r2SCAN gives Hg2ZnS3 (Cmc2_1, no. 36) (T = 300 K) a Λ_median of heat-carrying phonons of 25 nm, a thermal-conductivity-weighted median phonon group velocity of 1.4 km/s and a median relaxation time τ of the heat carriers of 16 ps.